Computed values

With r²SCAN, we obtain for Al₄CoNd in Pmma a TCR at room temperature of 0.37 % per K, an electrical resistivity at 77 K of 9.1 μΩ·cm, a 8 nm wire resistivity at room temperature along the best of three axes of 110 μΩ·cm, an electronic mean free path λ at room temperature weighted by contribution to the current of 12 nm, a Drude scattering time τ at room temperature of 20 fs and an electronic part of the thermal conductivity at room temperature derived from the electrical resistivity via the W–F law of 11 W m-1 K-1. With r²SCAN, we obtain for Al₅BaCuIr in Imm2 a TCR at room temperature of 0.37 % per K, an electrical resistivity at 77 K of 2.8 μΩ·cm, a 8 nm wire resistivity at room temperature along the best of three axes of 25 μΩ·cm, an electronic mean free path λ at room temperature weighted by contribution to the current of 12 nm, a Drude scattering time τ at room temperature of 14 fs and an electronic part of the thermal conductivity at room temperature derived from the electrical resistivity via the W–F law of 39 W m-1 K-1. With r²SCAN, we obtain for NTi₂Zn MAX phase a TCR at room temperature of 0.38 % per K, an electrical resistivity at 77 K of 5.3 μΩ·cm, a 8 nm wire resistivity at room temperature along the best of three axes of 41 μΩ·cm, an electronic mean free path λ at room temperature weighted by contribution to the current of 5.3 nm, a Drude scattering time τ at room temperature of 11 fs and an electronic part of the thermal conductivity at room temperature derived from the electrical resistivity via the W–F law of 21 W m-1 K-1. With PBEsol + spin-orbit coupling, we obtain for Al₂BaSn₂Sr₂ in Immm a TCR at room temperature of 0.35 % per K, an electrical resistivity at 77 K of 12 μΩ·cm, a 8 nm wire resistivity at room temperature along the best of three axes of 54 μΩ·cm, an electronic mean free path λ at room temperature weighted by contribution to the current of 7.5 nm, a Drude scattering time τ at room temperature of 15 fs and an electronic part of the thermal conductivity at room temperature derived from the electrical resistivity via the W–F law of 11 W m-1 K-1. With r²SCAN, we obtain for PrCu4Al8 in I4/mmm a TCR at room temperature of 0.39 % per K, an electrical resistivity at 77 K of 1.7 μΩ·cm, a 8 nm wire resistivity at room temperature along the best of three axes of 33 μΩ·cm, an electronic mean free path λ at room temperature weighted by contribution to the current of 14 nm, a Drude scattering time τ at room temperature of 18 fs and an electronic part of the thermal conductivity at room temperature derived from the electrical resistivity via the W–F law of 53 W m-1 K-1. Calculations on C₄Nb₅Ti in C2/m with r²SCAN yield a TCR at room temperature of 0.43 % per K, an electrical resistivity at 77 K of 4.4 μΩ·cm, a 8 nm wire resistivity at room temperature along the best of three axes of 43 μΩ·cm, an electronic mean free path λ at room temperature weighted by contribution to the current of 5.8 nm, a Drude scattering time τ at room temperature of 13 fs and an electronic part of the thermal conductivity at room temperature derived from the electrical resistivity via the W–F law of 18 W m-1 K-1. With r²SCAN, we obtain for Ag₂BaPd₃ in P6/mmm a TCR at room temperature of 0.34 % per K, an electrical resistivity at 77 K of 3.2 μΩ·cm, a 8 nm wire resistivity at room temperature along the best of three axes of 37 μΩ·cm, an electronic mean free path λ at room temperature weighted by contribution to the current of 19 nm, a Drude scattering time τ at room temperature of 24 fs and an electronic part of the thermal conductivity at room temperature derived from the electrical resistivity via the W–F law of 50 W m-1 K-1. Calculations on Nb₅Sb₄ in I4/m with PBEsol + spin-orbit coupling yield a TCR at room temperature of 0.37 % per K, an electrical resistivity at 77 K of 7.0 μΩ·cm, a 8 nm wire resistivity at room temperature along the best of three axes of 57 μΩ·cm, an electronic mean free path λ at room temperature weighted by contribution to the current of 5.7 nm, a Drude scattering time τ at room temperature of 14 fs and an electronic part of the thermal conductivity at room temperature derived from the electrical resistivity via the W–F law of 15 W m-1 K-1.